KLuP2S6 [P2_1] by r2SCAN meta-GGA -> total magnetic moment 0.00 μB per formula unit
Fe7AlN2 [P4/mmm] by SCAN (remark: another spin order may be lower) -> net moment m per formula unit 17.19 μ_B
TiSnO3 [R3m] by r2SCAN meta-GGA -> magnetic moment per formula unit 0.00 μB
FeGeO3 [C2/c] by DFT (PBE) (remark: other calculations of this phase find no net moment) -> magnetic moment 4.00 μB per formula unit
Fr2VBr6 [I4/mmm] by r2SCAN+U+rVV10 -> magnetic moment 1.00 μB/formula unit
Ni3CuGe2 [P6/mmm] by DFT (PBEsol) -> net moment 0.00 μB/formula unit
SrPtN [I4/mmm] by r2SCAN meta-GGA -> magnetic moment 0.00 μB/formula unit
MgRh6P4 [P-6m2] by r2SCAN meta-GGA -> total magnetic moment 0.00 μB/formula unit
K3BaSc4AsSe7 [Cm] by r2SCAN meta-GGA -> magnetic moment 0.00 μB/formula unit
AgCuF4 [P21/c] by r2SCAN+U -> total spin moment 0.00 μB/formula unit
CrCu7 [Fm-3m] by HSE06 hybrid DFT -> magnetic moment 4.41 μB per formula unit
CaVO2 [I41/amd] by r2SCAN+U -> total magnetic moment 0.00 μB/formula unit
Sr4Fe6O13 [Iba2] by r2SCAN+U -> magnetic moment 0.00 μB/formula unit
HfTi2O3 [P-62m] by r2SCAN meta-GGA -> net magnetic moment 0.00 μB per formula unit
(NO2)8TaSb7F48 [Immm] by optB86b-vdW -> magnetic moment 0.00 μB/formula unit
NiCu5Al4 [P3m1] by r2SCAN+rVV10 (remark: another spin order may be lower) -> net magnetic moment 0.60 μB/formula unit
Cr2C [P-31m] by r2SCAN meta-GGA -> magnetic moment 0.00 μB per formula unit
SrRh2Sb2 [P4/nmm] by r2SCAN+rVV10 (remark: the magnetic order is undecided) -> net moment m per formula unit 0.00 μ_B
Ce3As2S [Immm] by r2SCAN meta-GGA (remark: the magnetic order is undecided) -> total spin moment per formula unit 0.00 μB
Mo2S5 [Cmcm] by r2SCAN+rVV10 -> total magnetic moment 0.00 μB per formula unit
NaCrBrCl2 [Cc] by r2SCAN+rVV10 -> total spin moment per formula unit 4.0 μB
Fe2PtPd9 [P4/mmm] by DFT (PBEsol) (remark: another spin order may be lower) -> total spin moment per formula unit 9.33 μB
Sc3Sb2As [Immm] by r2SCAN meta-GGA -> magnetic moment 0.00 μB per formula unit
Hf3AuC2 [P6_3/mmc] by r2SCAN meta-GGA -> net moment per formula unit 0.00 μB
CoPdMn2 [R-3m] by r2SCAN meta-GGA (remark: another spin order may be lower) -> total spin moment 9.90 μB per formula unit
SrLaSe3 [P2_1/c] by r2SCAN+rVV10 -> magnetic moment 0.00 μB/formula unit
Mn5Fe4Sb2Se5 [I4/mmm] by r2SCAN meta-GGA (remark: the magnetic order is undecided) -> total spin moment per formula unit 6.4 μB
orthorhombic La2CoO4 by PBE0 -> magnetic moment 0.00 μB/formula unit
SrCrFeO4 [Cmc2_1] by PBE+U -> total magnetic moment 0.00 μB per formula unit
zircon-type HfSiO4 by SCAN -> net magnetic moment 0.00 μB/formula unit
RbMnP [P4/nmm] by DFT (PBEsol) (remark: other calculations of this phase find no net moment) -> net moment per formula unit 1.63 μB
PrGeSi [Imma] by PBEsol+U (remark: doubtful: the cells may differ in a second way, such as a distortion that only some of them made, so their differences needn't come from the stated change; other calculations of this phase find no net moment) -> total spin moment 2.03 μB/formula unit